DFT results

When RbAgTe (P63/mmc) is calculated with r2SCAN+rVV10, the m_e* is 0.12 m₀. We ran PBEsol on BaSrLuFeO6 (F-43m) (remark: doubtful: the gap is so narrow that the bands may be inverted) and found that its m_e* is 0.61 m₀. We ran r2SCAN+rVV10 on C16H24N2NiO14S2 (P-1) and found that its m_e* is 7.60 m₀. We ran r2SCAN+rVV10 on SrCaMgCl6 (P-31c) and found that its m_e* is 0.43 m₀. When C2H6O6 (P2_1/c) (P = 1.5 GPa) is calculated with r2SCAN+D3(BJ), the m_e* is 3.80 m₀. We ran HSE06+D3 on YLuH2ClI3 (P3m1) ((1+1) SL) and found that its m_e* is 0.85 m₀. We ran r2SCAN on Li8SnGeO8 (Amm2) (+4.5% shear strain between [010] and [001]) and found that its m_e* is 0.61 m₀. When Ag2FeGeS4 (I-42m) is calculated with r2SCAN, the m_e* is 3.90 m₀. We ran r2SCAN+rVV10 on C2H8B2F6LiNO (Cmcm) and found that its m_e* is 1.10 m₀. We ran r2SCAN+U on BaZnCrF7 (P2_1/c) and found that its m_e* is 15.00 m₀. We ran r2SCAN+U on Cs5CaNi4F15 (P63/mmc) and found that its m_e* is 43.00 m₀. We ran SCAN+rVV10 on BaCa4O5 (C2/m) (remark: doubtful) and found that its m_e* is 0.56 m₀. When TlCrH2Cl8 (P-1) is calculated with r2SCAN+U+rVV10, the m_e* is 0.95 m₀. When YScGaN3 (Imm2) (P = 10 GPa) is calculated with LDA, the m_e* is 0.33 m₀. When Ba2InGaO5 (Cm) (+1% biaxial strain parallel to (001), zero out-of-plane strain) is calculated with SG4, the m_e* is 0.31 m₀. We ran r2SCAN+rVV10 on S2I2O11 (Pna2_1) and found that its m_e* is 2.70 m₀. We ran PBEsol on Ga5AlP2Sb4 (C2) (-2.4% biaxial strain in the (001) plane) and found that its m_e* is 0.07 m₀. When C6H6Cl2FeN2S2 (C2/c) is calculated with r2SCAN+rVV10, the m_e* is 19.00 m₀. We ran rVV10 on C2H8FN4O4P (Cc) (remark: doubtful: the cell isn't fully relaxed) and found that its m_e* is 3.39 m₀. We ran r2SCAN+rVV10 on C21H13N3O2 (P-1) and found that its m_e* is 9.10 m₀. We ran r2SCAN on SnZnS2 (C2) and found that its m_e* is 0.53 m₀. When ScB12H12 (C2/c) is calculated with r2SCAN, the m_e* is 3.00 m₀. We ran r2SCAN+D3(BJ) on Al4SeS3Cl4 (P3m1) and found that its m_e* is 0.48 m₀. When Sc2In2GaN5 (C2/m) is calculated with PBEsol (remark: doubtful), the m_e* is 0.19 m₀. When SrMgBe2H8 (P-3) is calculated with r2SCAN, the m_e* is 0.78 m₀. We ran r2SCAN on Rb2LiAlH6 (P-3m1) and found that its m_e* is 0.46 m₀. We ran r2SCAN+rVV10 on Cs2CeAsS3Cl2 (Pnma) and found that its m_e* is 29.00 m₀. When Cs3SrZn2F9 (P-3m1) is calculated with r2SCAN, the m_e* is 0.51 m₀. When Ba2CuO2F (R-3m) is calculated with r2SCAN, the m_e* is 1.10 m₀. We ran r2SCAN+rVV10 on Y2TeSeS (C2/m) and found that its m_e* is 0.90 m₀. When Na3Ho2BiO6 (C2/m) is calculated with r2SCAN, the m_e* is 4.10 m₀. We ran r2SCAN+rVV10 on alpha-V2O5 and found that its m_e* is 2.90 m₀.